DFT results

According to r2SCAN with HSE06 band edges, a native iridium interstitial in AgIrS2O8 in C2/m (in the growth regime where the defect forms most readily) (remark: further charges may be stable) has a formation energy (charge +3, Fermi level at VBM) of 3.72 eV, a formation energy (charge +1, Fermi level at VBM) of 4.02 eV, a formation energy (charge 0, Fermi level at VBM) of 4.24 eV and a formation energy (charge -1, Fermi level at VBM) of 7.25 eV. At the r2SCAN with HSE06 band edges level, substitutional nitrogen on the oxygen site in GaNaO2 in Pna2_1 (Wyckoff 4a (0.11, 0.16, 0.44), at the chemical potential limit that most favors the defect) shows a formation energy (charge +1, Fermi level at VBM) of 0.95 eV, a formation energy (charge 0, Fermi level at VBM) of 2.06 eV and a formation energy (charge -1, Fermi level at VBM) of 5.16 eV. At the r2SCAN with HSE06 band edges level, germanium on the magnesium site in olivine-type Mg2GeSe4 (Wyckoff 4a (0, 0, 0), at the chemical potential limit that most favors the defect) (remark: further charges may be stable) shows a formation energy (charge +2, Fermi level at VBM) of -0.88 eV, a formation energy (charge +1, Fermi level at VBM) of -0.40 eV and a formation energy (charge 0, Fermi level at VBM) of 0.47 eV. At the r2SCAN+rVV10 with HSE06 band edges level, Te on Hg's site in MgHgTe2 in I-42d (in the growth that favours it most) (remark: further charges may be stable) shows a formation energy (charge +2, Fermi level at VBM) of 0.71 eV, a formation energy (charge +1, Fermi level at VBM) of 1.00 eV, a formation energy (charge 0, Fermi level at VBM) of 1.53 eV, a formation energy (charge -1, Fermi level at VBM) of 2.86 eV and a formation energy (charge -2, Fermi level at VBM) of 4.00 eV. At the r2SCAN with HSE06 band edges level, interstitial H in CsMgH3 in R-3m (in equilibrium with the phases into which the crystal would decompose) shows a formation energy (charge +1, Fermi level at VBM) of -1.03 eV, a formation energy (charge 0, Fermi level at VBM) of 1.59 eV and a formation energy (charge -1, Fermi level at VBM) of 4.49 eV. At the r2SCAN with HSE06 band edges level, Al on Sn's site in Zn2Sn2As3N in C2 (in equilibrium with the phases into which the crystal would decompose) shows a formation energy (charge 0, Fermi level at VBM) of 2.40 eV and a formation energy (charge -1, Fermi level at VBM) of 2.41 eV. According to r2SCAN with HSE06 band edges, substitutional fluorine on the selenium site in Al4C2SeS in I-4 (in the growth regime where the defect forms most readily) has a formation energy (charge +1, Fermi level at VBM) of -0.07 eV, a formation energy (charge 0, Fermi level at VBM) of 2.17 eV and a formation energy (charge -1, Fermi level at VBM) of 5.02 eV. According to r2SCAN+rVV10 with HSE06 band edges, substitutional cobalt on the antimony site in AgCaSbTe3 in P2_1/m (in the growth regime where the defect forms most readily) (remark: further charges may be stable) has a formation energy (charge -1, Fermi level at VBM) of 1.49 eV and a formation energy (charge -2, Fermi level at VBM) of 2.15 eV. According to r2SCAN with HSE06 band edges, a hydrogen interstitial in Ti3Mg2O8 in P6_3mc (in the growth regime where the defect forms most readily) (remark: further charges may be stable) has a formation energy (charge +1, Fermi level at VBM) of -2.98 eV, a formation energy (charge 0, Fermi level at VBM) of 0.73 eV and a formation energy (charge -1, Fermi level at VBM) of 5.84 eV. According to r2SCAN with HSE06 band edges, substitutional fluorine on the sulfur site in HgCu2SiTeS3 in Cm (Wyckoff site 4b, x = 0.35, y = 0.28, z = 0.21, growth conditions minimizing the defect formation energy) (remark: further charges may be stable) has a formation energy (charge +1, Fermi level at VBM) of 0.08 eV, a formation energy (charge 0, Fermi level at VBM) of 1.15 eV and a formation energy (charge -1, Fermi level at VBM) of 2.05 eV. At the r2SCAN with HSE06 band edges level, cadmium on the zinc site in ZnCd2O3 in Imm2 (in the growth regime where the defect forms most readily) shows a formation energy (charge 0, Fermi level at VBM) of 0.34 eV. According to r2SCAN with HSE06 band edges, substitutional zinc on the titanium site in rutile TiO2 in P4_2/mnm (in the growth regime where the defect forms most readily) has a formation energy (charge +1, Fermi level at VBM) of 3.18 eV and a formation energy (charge -2, Fermi level at VBM) of 4.33 eV. According to r2SCAN with HSE06 band edges, substitutional lithium on the calcium site in ScAgCaS3 in P2_1/m (in the growth regime where the defect forms most readily) has a formation energy (charge 0, Fermi level at VBM) of 0.69 eV and a formation energy (charge -1, Fermi level at VBM) of 0.71 eV. According to r2SCAN with HSE06 band edges, a hydrogen interstitial in cubic GaAs (in the growth regime where the defect forms most readily) has a formation energy (charge +1, Fermi level at VBM) of 1.49 eV and a formation energy (charge -1, Fermi level at VBM) of 3.14 eV. According to r2SCAN with HSE06 band edges, N on O's site in CaGeO3 wollastonite in P-1 (site 2i at 0.26 0.32 0.27, in the growth that favours it most) has a formation energy (charge +3, Fermi level at VBM) of -0.99 eV, a formation energy (charge 0, Fermi level at VBM) of 2.90 eV and a formation energy (charge -1, Fermi level at VBM) of 5.71 eV. According to r2SCAN with HSE06 band edges, substitutional indium on the cadmium site in CdCu2SiSe2S2 in C2 (in the growth regime where the defect forms most readily) has a formation energy (charge +1, Fermi level at VBM) of -0.33 eV and a formation energy (charge -1, Fermi level at VBM) of 3.00 eV.